Calculated properties

We ran r2SCAN meta-GGA on La3Ni2Cu2Si4 (Immm) and found that its enthalpy of formation is -0.72 eV/atom.
We ran r2SCAN meta-GGA on Sc11Cu4Al9 (Cmmm) and found that its enthalpy of formation is -0.46 eV/atom.
We ran r2SCAN meta-GGA on Nb14RuPt (Cmmm) and found that its enthalpy of formation is -0.17 eV/atom.
We ran r2SCAN meta-GGA on Ca10Ti3O16 (R-3m) (spin-restricted) and found that its enthalpy of formation is -3.31 eV/atom.
When WV2C3 (Amm2) is calculated with HSE06 hybrid DFT (remark: doubtful: it includes the strain energy of another functional's geometry), the enthalpy of formation is -0.16 eV/atom.
We ran r2SCAN meta-GGA on ScGaO3 (P63/mmc) and found that its enthalpy of formation is -2.96 eV/atom.
We ran GAM on In3Bi3Te2Se4 (P1) and found that its enthalpy of formation is -0.23 eV/atom.
When ordered In0.2Al0.8Sb (Imm2) is calculated with PET-OMAD-S (machine-learned potential), the enthalpy of formation is -0.11 eV/atom.